Na6AtBr5 (space group C2/m) by r²SCAN+rVV10 -> electron occupation of the 6p subshell per astatine atom 5.7, mean energy of the filled astatine 6p states measured from the valence band edge -0.47 eV, electron occupation of the 4p subshell per bromine atom 5.7, mean energy of the filled bromine 4p states measured from the valence band edge -1.57 eV
TaAuRb2Te4 (space group Fddd) by r²SCAN+rVV10 -> electron occupation of the 4p subshell per rubidium atom 6.0, mean energy of the filled rubidium 4p states measured from the valence band edge -11.80 eV, electron occupation of the 5d subshell per gold atom 9.7, mean energy of the filled gold 5d states measured from the valence band edge -4.43 eV, electron occupation of the 5d subshell per tantalum atom 3.9, mean energy of the filled tantalum 5d states measured from the valence band edge -2.69 eV
Ni7MnAs2 (space group I4/mmm) by r²SCAN -> electron occupation of the 4p subshell per arsenic atom 3.9, occupied As 4p band centre relative to EF -5.27 eV
FeSnF4 (space group P21/c) by r²SCAN+U -> electron occupation of the 3d subshell per iron atom 6.1, mean energy of the filled iron 3d states measured from the valence band edge -3.37 eV, electron occupation of the 5s subshell per tin atom 1.9, mean energy of the filled tin 5s states measured from the valence band edge -4.35 eV, electron occupation of the 5p subshell per tin atom 0.7, mean energy of the filled tin 5p states measured from the valence band edge -5.86 eV
WMo2Te4Se2 (space group P3m1) by r²SCAN+rVV10 -> electron occupation of the 5d subshell per tungsten atom 5.2, mean energy of the filled tungsten 5d states measured from the valence band edge -2.42 eV, electron occupation of the 4d subshell per molybdenum atom 5.3, mean energy of the filled molybdenum 4d states measured from the valence band edge -2.79 eV, electron occupation of the 5s subshell per tellurium atom 1.8, mean energy of the filled tellurium 5s states measured from the valence band edge -11.38 eV
GaTaZr (space group Ima2) by r²SCAN -> electron occupation of the 4d subshell per zirconium atom 3.1, occupied Zr 4d band centre relative to EF -1.58 eV, electron occupation of the 5d subshell per tantalum atom 3.9, occupied Ta 5d band centre relative to EF -1.53 eV, electron occupation of the 4s subshell per gallium atom 1.0, occupied Ga 4s band centre relative to EF -6.84 eV
Zn9Au2Sr (space group I41/amd) by r²SCAN -> electron occupation of the 5d subshell per gold atom 9.8, occupied Au 5d band centre relative to EF -5.23 eV, electron occupation of the 3d subshell per zinc atom 10, occupied Zn 3d band centre relative to EF -7.54 eV
InLa2 (space group P-6m2) by r²SCAN -> electron occupation of the 5p subshell per indium atom 2.2, occupied In 5p band centre relative to EF -1.09 eV
Ga2Rh4FeCr (space group P4/mmm) by r²SCAN -> electron occupation of the 4s subshell per gallium atom 1.2, occupied Ga 4s band centre relative to EF -7.59 eV, electron occupation of the 4p subshell per gallium atom 2.3, occupied Ga 4p band centre relative to EF -4.16 eV
FeBaK2O4 (space group I-4) by r²SCAN+U -> electron occupation of the 3p subshell per potassium atom 6.0, mean energy of the filled potassium 3p states measured from the valence band edge -12.48 eV, electron occupation of the 5p subshell per barium atom 5.8, mean energy of the filled barium 5p states measured from the valence band edge -10.73 eV, electron occupation of the 3d subshell per iron atom 5.7, mean energy of the filled iron 3d states measured from the valence band edge -4.57 eV
Cu2BiLa3O8 (space group P4mm) by r²SCAN+U -> electron occupation of the 5d subshell per lanthanum atom 1.2, mean energy of the filled lanthanum 5d states measured from the valence band edge -2.39 eV, electron occupation of the 4f subshell per lanthanum atom 0.2, mean energy of the filled lanthanum 4f states measured from the valence band edge -1.33 eV, electron occupation of the 6s subshell per bismuth atom 1.8, mean energy of the filled bismuth 6s states measured from the valence band edge -8.03 eV
MgY4 (space group I4/mmm) by r²SCAN -> electron occupation of the 4d subshell per yttrium atom 2.2, occupied Y 4d band centre relative to EF -0.91 eV